r2SCAN run on ScAl2Ge2 (P-3m1, #164) finished: formation energy relative to the convex hull = 13 meV atom⁻¹, cohesive energy = 4.17 eV per atom, DOS(EF) = 0.36 per eV per atom, Sommerfeld parameter γ from the bare DOS at EF = 4.20 mJ/(mol K²), calculated density = 4.23 g/cc
r2SCAN run on HfZr2Pd4Sb4 (Pm) finished: formation energy relative to the convex hull = 86 meV atom⁻¹, cohesive energy = 4.75 eV per atom, DOS(EF) = 0.18 per eV per atom, Sommerfeld parameter γ from the bare DOS at EF = 4.7 mJ/(mol K²), calculated density = 9.19 g/cc, ΔHf (incl. SOC) = -0.715 eV per atom
r2SCAN run on Sr2MgPt3Si4 (P-4m2) finished: formation energy relative to the convex hull = 61 meV atom⁻¹, cohesive energy = 4.94 eV per atom, DOS(EF) = 0.38 per eV per atom, Sommerfeld parameter γ from the bare DOS at EF = 9.1 mJ/(mol K²), calculated density = 7.87 g/cc, ΔHf (incl. SOC) = -0.830 eV per atom
r2SCAN run on AgSb5O13 (Cmcm, #63) finished: vib. entropy (50 K) = 32 J/(mol K), vib. entropy (100 K) = 101 J/(mol K), vib. entropy (200 K) = 243 J/(mol K), vib. entropy (298 K) = 369 J/(mol K), vib. entropy (600 K) = 646 J/(mol K), vib. entropy (1000 K) = 874 J/(mol K)